Computed values

crystal & space group & functional & result \\
\hline
Ga$_2$PAs & P3m1, no. 156 & PBEsol+D3 & unit cell volume (8 atoms) 171.6 Å³; volume per atom 21.45 Å³ \\
In$_3$AsS$_3$ & Cm, no. 8 & HSE06 & unit cell volume (14 atoms) 397.2 Å³; volume per atom 28.37 Å³ \\
KSn$_2$S$_4$ & Cm, no. 8 & PET-MAD-S 1.6 (machine-learned potential) & unit cell volume 827.1 Å³; number of atoms in the cell 28 \\
MgSc$_4$Al$_6$O$_{16}$ & Cm, no. 8 & r²SCAN & unit cell volume (Z = 2) 596.7 Å³ \\
Nb$_2$CSb MAX phase & P6$_3$/mmc, no. 194 & BLYP & unit cell volume (8 atoms) 136.2 Å³ \\
W$_6$MoRh & Cmmm, no. 65 & r2SCAN+SOC & unit cell volume 250.3 Å³; number of formula units Z 2; volume per atom 15.64 Å³ \\
Li$_2$HgSiSSe$_3$ & Cm, no. 8 & HSE06 & unit cell volume 369.5 Å³; number of formula units Z 2; volume per atom 23.09 Å³ \\
InBP$_2$ & R3m, no. 160 & vdW-DF-cx & unit cell volume (hexagonal axes, 12 atoms) 221.3 Å³ \\